| formula | symmetry | theory | result |
|---|---|---|---|
| Pb2TiSiO6 | #123 | mBEEF | unit cell volume (Z = 1) 112.9 Å³ |
| YScAl2N4 | #25 | PET-OMAD-S (machine-learned potential) | cell volume (8 atoms) 85.10 Å³; volume per atom 10.64 Å³ |